First-principles data

NbNi<sub>3</sub> contact on CdTe(110) by r2SCAN with HSE06 band edges (remark: this method failed its lab check) -> n-SBH -0.05 eV, p-SBH 1.29 eV
CdAlAsSe (Pca21) by r²SCAN -> modulus of rigidity (G) 27 GPa, modulus of elasticity 70 GPa
orthorhombic Mg<sub>3</sub>Mn<sub>2</sub>O<sub>8</sub> (Cmce, no. 64), 300 K by r2SCAN+U -> lattice thermal conductivity (k<sub>L</sub>) 8.8 W/(m·K), κ<sub>lat</sub> without phonon-isotope scattering 8.9 W/(m·K), lattice thermal conductivity of a polycrystal with 100 nm grains 5.7 W/(m·K), lattice heat diffusivity 3.2 mm²/s, ρc_v 2.80 MJ/(m³ K), anharmonic linewidth/frequency (heat-capacity-weighted, %) 1.6
InRhO3 (Pnma), (100) surface, ending in 2 O over InO, from the bulk band edges by HSE -> surface electron affinity 3.60 eV
triclinic OsSi<sub>4</sub>As<sub>4</sub> (P1, no. 1) by r2SCAN + spin-orbit coupling -> valence-band spin splitting Δ<sub>v</sub> 15 meV, valence-band spin-splitting strength α<sub>v</sub> 0.27 eV Å, magnitude of the conduction-band spin splitting 30 meV
SrGe2O5 (P-1) by r²SCAN -> avg. on-site spring constant k of Sr 154 N/m, avg. on-site spring constant k of Ge 476 N/m, avg. on-site spring constant k of O 252 N/m
hexagonal Zr<sub>5</sub>Al<sub>4</sub> (P6<sub>3</sub>/mcm, no. 193) by r²SCAN -> Zr 4d PDOS per atom integrated over occupied states 3.2, mean energy of the filled zirconium 4d states measured from the Fermi level -1.56 eV, Al 3p PDOS per atom integrated over occupied states 2.2, mean energy of the filled aluminum 3p states measured from the Fermi level -2.26 eV
cubic SrNiSi (P2<sub>1</sub>3, no. 198) by r²SCAN -> R at λ = 450 nm 56 %, R at λ = 550 nm 57 %, R at λ = 633 nm 53 %, R at λ = 650 nm 53 %
tetragonal Ag<sub>2</sub>NiGeSe<sub>4</sub> (I-4, no. 82), ferromagnetic by GGA-PBEsol -> theoretical band gap E<sub>g</sub> 0.00 eV
tetragonal Sr<sub>3</sub>Au<sub>2</sub>Fe<sub>2</sub>O<sub>5</sub>Se<sub>2</sub> (I4/mmm, no. 139) by HSE -> total magnetic moment per atom 0.71 μB/atom
tetragonal Ca<sub>2</sub>ZnGa<sub>3</sub>Al<sub>4</sub> (P-4m2, no. 115) by r²SCAN -> volume 19.7 A^3/atom
SrRu2O6 (P63/mcm) by N12 -> softest optical mode frequency at q = 0 (negative if unstable) 41.98 1/cm
Hf3N2 (R3m) by r²SCAN -> average partial charge on hafnium by Bader partitioning 1.34 e, average partial charge on nitrogen by Bader partitioning -1.94 e
C5H5N3O (P21/c) by r2SCAN+rVV10 -> hole effective mass along the b axis 5.2 m_0, hole effective mass along a direction 6° from [101] 13 m_0
tetragonal AgBiOSe (P4/nmm, no. 129) by r2SCAN shifted to the HSE06 gap + spin-orbit coupling -> theoretical absorption onset energy minus bandgap 0.29 eV, direct optical absorption onset E<sub>onset</sub> at 10 μm⁻¹ 1.77 eV, direct-transition absorption coefficient α(589 nm) 22 per μm, ideal solar cell efficiency η (thickness L = 0.5 μm, direct absorption) 23.1 %
orthorhombic Bi<sub>3</sub>InO<sub>7</sub> (C222<sub>1</sub>, no. 20), conduction electrons by HSE06 + spin-orbit coupling -> absolute Seebeck coefficient S(T = 300 K) at doping level N = 1e+18 cm⁻³ -660 μV K⁻¹, absolute Seebeck coefficient S(T = 300 K) at doping level N = 1e+19 cm⁻³ -474 μV K⁻¹, absolute Seebeck coefficient S(T = 300 K) at doping level N = 1e+20 cm⁻³ -279 μV K⁻¹, absolute Seebeck coefficient S(T = 300 K) at doping level N = 1e+21 cm⁻³ -95 μV K⁻¹
monoclinic Ca<sub>3</sub>RhIn<sub>2</sub> (C2/c, no. 15) by r²SCAN -> plasma frequency 2.51 eV, square root of the mean-square Fermi velocity 3.99 ×10⁵ m/s, ρ<sub>0</sub> × λ 33.3 ×10⁻¹⁶ Ω m², minimum plasma frequency 2.13 eV, ω<sub>p</sub>,max 2.93 eV, ρλ along the most favorable axis 27.3 ×10⁻¹⁶ Ω m²
orthorhombic Y2Mo3O12 (Pbcn) by GGA-PBEsol -> formation enthalpy -2.58 eV/atom
rhombohedral Rb<sub>2</sub>Cd(CO<sub>3</sub>)<sub>2</sub> (R-3m, no. 166) by r²SCAN -> rms vibrational amplitude of rubidium along a single axis at T = 298 K 0.136 Å, rms vibrational amplitude of cadmium along a single axis at T = 298 K 0.113 Å, rms vibrational amplitude of carbon along a single axis at T = 298 K 0.113 Å, rms vibrational amplitude of oxygen along a single axis at T = 298 K 0.142 Å
orthorhombic Ba<sub>4</sub>PdAu<sub>3</sub> (Pmm2, no. 25) by r²SCAN -> stiffness matrix element C<sub>44</sub> 17.0 GPa, stiffness matrix element C<sub>55</sub> 13.4 GPa, stiffness matrix element C<sub>66</sub> 18.1 GPa
LiAl2O2N (Pmc21) by r2SCAN+rVV10 -> total magnetic moment per atom 0.00 μB/atom
monoclinic SrMg<sub>11</sub>Au (C2/m, no. 12) by r²SCAN (remark: metallic, and in good metals electrons carry most of the heat) -> K/μ 1.65, speed of longitudinal sound waves 4.96 km s⁻¹, transverse elastic wave velocity v<sub>t</sub> 2.87 km s⁻¹, average speed of sound 3.19 km s⁻¹, Θ<sub>D</sub> 331 K, minimum lattice thermal conductivity 0.72 W/(m·K)
HfZrCoIr (F-43m) by r²SCAN -> unscreened intraband plasma energy 4.06 eV, lowest plasmon frequency 14.98 eV, α<sub>s</sub> (opaque sample) 49 %, visible light transmittance of a 10 nm film 29 %, average interband ε₂ between 800 and 2500 nm 29
rhombohedral Pb<sub>2</sub>Y<sub>2</sub>ZnW<sub>2</sub>O<sub>12</sub> (R-3, no. 148) by GGA-PBEsol -> effective mass of electrons 1.63 m_0
cubic Cd<sub>3</sub>BeS<sub>4</sub> (P-43m, no. 215), In incorporated on the Cd sublattice (InCd) by DD-RSH-CAM (remark: further charges may be stable) -> (+1/-1) thermodynamic transition level above the valence band edge 3.24 eV, (+1/-1) thermodynamic transition level below the conduction band edge 0.05 eV
TiGaAl (I41/amd) by r²SCAN -> real part of the dielectric function at 633 nm 2.5, imaginary dielectric function ε<sub>2</sub>(633 nm) 22
orthorhombic ZrPdSi (Pnma, no. 62), Ga incorporated on the Si sublattice (GaSi), sublattice concentration 1/8 by mBEEF (remark: doubtful: it includes the strain energy of another functional's geometry) -> energy of substitution 0.62 eV
orthorhombic Ni<sub>2</sub>Zn (Pnma, no. 62) by r²SCAN -> saturation magnetization 0.14 T, Fermi-level spin polarization -32 %
orthorhombic Ba<sub>2</sub>PdGaSi<sub>2</sub> (Pmm2, no. 25) by optB88-vdW -> total magnetic moment per atom 0.00 μB/atom
Ba2WMoO8 (I-4) by r²SCAN -> powder SHG coefficient 0.07 pm/V, d<sub>max</sub> for E(2ω) ∥ E(ω) 0.10 pm/V, Miller coefficient 0.006 pm/V
trigonal chromium selenide bromide (P3m1, no. 156) by r2SCAN+rVV10 -> N<sub>V</sub> (300 K) 9.1e+19 cm^-3, energy separation to the next valence band of the same spin 0.45 eV, depth of the opposite-spin valence-band top below the VBM 0.41 eV
tetragonal CaNi<sub>4</sub>SbP<sub>2</sub> (P4/mmm, no. 123) by r²SCAN -> ε<sub>2</sub> at 3 eV excluding the intraband (Drude) term 9.6, ε<sub>2</sub> at 5 eV excluding the intraband (Drude) term 7.3